Calculated properties

Task: estimate the HSE06 hybrid DFT result for the (100) surface of HfTiV2O8 [Cmmm] (9.7 Å film).
Answer: valence band maximum below the vacuum level 7.6 eV

Q: What does r2SCAN meta-GGA give for a (100)-oriented B2 Fe1 Mn2 surface [P4/mbm] (outermost layer a half layer of Fe, subsurface B)?
A: The outward shift δz of outer Fe atoms with respect to mid-slab is -0.04 Å.

Q: What does PBEsol+D3 give for Al2 As2 In1 Sb1 [P3m1]?
A: The softest optical mode frequency at q = 0 (negative if unstable) is 39.40 cm^-1.

Q: What does r2SCAN meta-GGA give for Ba3Pd20O40 [Cm]?
A: The formation energy from the elements is -0.8 eV/atom.

Q: What does r2SCAN meta-GGA give for Ir1 Ru5 W2 [Amm2]?
A: The number of electrons in occupied 5d states per W atom is 4.8, the tungsten 5d band centre (filled states only, Fermi level at zero) is -2.98 eV, the number of electrons in occupied 4d states per Ru atom is 7.2, the ruthenium 4d band centre (filled states only, Fermi level at zero) is -2.87 eV, the number of electrons in occupied 5d states per Ir atom is 7.8 and the iridium 5d band centre (filled states only, Fermi level at zero) is -3.63 eV.

Q: What does r2SCAN meta-GGA give for Cu2 Ga1 Ge1 Li4 [P-4m2]?
A: The copper 3d density of states at the Fermi energy per eV per copper atom is 0.13, the gallium 4s density of states at the Fermi energy per eV per gallium atom is 0.046, the gallium 4p density of states at the Fermi energy per eV per gallium atom is 0.73, the germanium 4s density of states at the Fermi energy per eV per germanium atom is 0.030 and the germanium 4p density of states at the Fermi energy per eV per germanium atom is 0.67.

Task: estimate the r2SCAN meta-GGA result for Co1 Sc1 Si3 [I4mm].
Answer: spectral reflectance R(λ) at 450 nm 57 %, spectral reflectance R(λ) at 550 nm 59 %, spectral reflectance R(λ) at 633 nm 60 % and spectral reflectance R(λ) at 650 nm 60 %

Task: estimate the r2SCANh result for B2 Ni1 O6 Sn1 [R-3].
Answer: energy gap at the r²SCANh level 4.75 eV and offset of the lowest direct bandgap above the fundamental bandgap with the r2SCANh hybrid functional 0.22 eV

Task: estimate the r2SCAN+rVV10 result for rhombohedral LaAlO3(10-14) (distorted by relaxation) on tetragonal RuO2(100) (remark: this method missed its lab check).
Answer: ion-clamped dielectric constant of the film perpendicular to its plane 4.42

Task: estimate the r2SCAN+U and HSE06 result for namansilite (NaMnSi2O6).
Answer: ion-clamped dielectric constant 3.19, ionic dielectric constant ε_ion 4.55, refraction index 1.78, birefringence Δn 0.118, optical reflectivity at photon energies below Eg 0.079 and electronic polarisability 10.7 Å³ per formula unit
In the lab, NaMnSi2O6 (C2/c) shows a refractive index of 1.75 (namansilite (pyroxene), at 589 nm, least principal value, natural mineral).

Q: What does HSE06 hybrid DFT give for Al2 As5 Ga1 In2 [I-4m2]?
A: The calculated direct gap Eg,dir is 1.319 eV.

Q: What does r2SCAN meta-GGA give for Al2 Ga2 O8 Sn1 [C2/m]?
A: The ion-clamped dielectric constant is 3.34, the lowest optical phonon frequency ω_opt(Γ) is 115 cm^-1 and the highest optical phonon frequency for q → 0 including the nonanalytic term is 812 cm^-1.

Task: estimate the r2SCAN meta-GGA result for Au1 Cu3 In1 [Imma].
Answer: bare conduction-electron plasma energy Ep 7.17 eV, lowest bare plasma energy over all polarisations 6.62 eV, energy of the lowest plasmon mode 11.12 eV, −Re(ε)/Im(ε) at a wavelength of 633 nm 0.92, solar absorptivity of the opaque material 24 % and visible light transmittance of a 10 nm film 34 %

Task: estimate the r2SCAN+rVV10 with HSE06 band edges result for the rhombohedral ZnTiO3(0001)/tetragonal OsAl2(101) interface.
Answer: valence-band edge of ZnTiO3 above that of OsAl2 -3.94 eV and conduction-band edge of ZnTiO3 above that of OsAl2 -0.21 eV

Q: What does vdW-DF2 give for Ca1 S2 Sn1 [P4/mmm]?
A: The bulk modulus B0 is 51 GPa.

Task: estimate the r2SCAN meta-GGA result for ordered In2.5Ga0.5S4 [I-4].
Answer: cell length a 9.113 Å, lattice constant c 7.885 Å, ρ_calc 4.566 g/cm³, ⟨dNN⟩ 2.466 Å, min. Ga–1NN distance 2.323 Å and distance from gallium to the furthest atom in its first coordination sphere 2.323 Å

Q: What does r2SCAN meta-GGA give for löllingite (iron diarsenide)?
A: The calculated Eg (direct) is 0.68 eV.

Task: estimate the HSE06 hybrid DFT result for silicon diselenide (SiSe2) [P2_1/c].
Answer: min. Se–1NN distance 2.277 Å and distance from selenium to the furthest atom in its first coordination sphere 2.299 Å

Task: estimate the r2SCAN meta-GGA result for Ba1 Mg2 Te3 [Pmn2_1].
Answer: formation energy from the elements -1.4 eV/atom

Task: estimate the PBEsol, Reuss's bound at 300 K, on the crystal relaxed again in that result for dioptase (CuSiO3·H2O).
Answer: bulk modulus B0 91 GPa

Q: What does r2SCAN meta-GGA give for neutral interstitial copper (Cu_i) in Al2 As5 Ga4 P1 [Pm] (24-atom simulation cell)?
A: The maximum atomic displacement in the host lattice is 0.140 Å.

Task: estimate the r2SCAN meta-GGA result for Ca2 Cu1 In3 [Pmm2].
Answer: mean Bader atomic volume of calcium 14.9 Å^3, mean Bader atomic volume of copper 23.2 Å^3 and mean Bader atomic volume of indium 31.9 Å^3

Q: What does HSE06 hybrid DFT give for the lithium–vacancy complex (Li_Zn–V_Zn) in IGZO (InGaZnO4) [P2/m] (ordered alloy phase) (remark: the host may rearrange around Li_Zn–v_Zn(0))?
A: The net spin magnetic moment ms at defect charge 0 is 1 μ_B.

Q: What does r2SCAN meta-GGA give for O6 Sc1 Ta1 Ti1 [P4_2nm]?
A: The formation energy from the elements is -3.4 eV/atom.

Task: estimate the MACE-MPA-0 (machine-learned potential) result for Sc2SeTe [P63/mmc].
Answer: softest optical mode frequency at q = 0 (negative if unstable) 68.35 cm^-1

Q: What does PBE0 give for Ba2 Mn1 O6 Te1 [Fm-3m] (remark: not the ground state)?
A: The softest optical mode frequency at q = 0 (negative if unstable) is 101.9 cm^-1.

Task: estimate the r2SCAN meta-GGA result for Ge1 Pd2 Sn1 Ti2 [Pm].
Answer: E_above_hull 47 meV/atom, cohesion energy 4.76 eV/atom, ρ_calc 7.51 g/cm³ and formation energy per atom including spin-orbit coupling -0.638 eV/atom

Task: estimate the r2SCAN+rVV10 result for Rb2AgInAs2 [Ibam].
Answer: density-of-states mass of conduction electrons 0.12 m_0, conduction-band effective DOS at room temperature 9.9e+17 cm^-3, energy distance from the lowest conduction band to the next 0.20 eV, hole effective mass mp* 0.69 m_0, effective hole mass for density of states calculations 1.8 m_0 and NV (300 K) 6e+19 cm^-3

Q: What does r2SCAN meta-GGA give for In1 Mg1 Pt1 [P-62m]?
A: The formation energy from the elements is -0.6 eV/atom.

Task: estimate the r2SCAN meta-GGA result for Ca3 In1 Rh8 [R3m].
Answer: average QTAIM charge of Ca 1.34 e, average QTAIM charge of Rh -0.58 e and average QTAIM charge of In 0.62 e

Q: What does a dielectric-dependent hybrid + SOC give for a KTaxSb1−xO3 (x = 0.5)/PbHfxTi1−xO3 (x = 0.5) heterostructure, (001) orientation, at the in-plane lattice constant of SrTiO3 (remark: this method failed a lab check: barrier for electrons)?
A: The conduction-band edge of PbHf0.5Ti0.5O3 above that of KTa0.5Sb0.5O3 is -0.796 eV.

Task: estimate the r2SCAN+U result for Ce1 Cr4 Cu3 O12 [Im-3].
Answer: cerium 5d density of states at the Fermi energy per eV per cerium atom 0.014, cerium 4f density of states at the Fermi energy per eV per cerium atom 0.14, copper 3d density of states at the Fermi energy per eV per copper atom 0.25, chromium 3d density of states at the Fermi energy per eV per chromium atom 0.076 and oxygen 2p density of states at the Fermi energy per eV per oxygen atom 0.092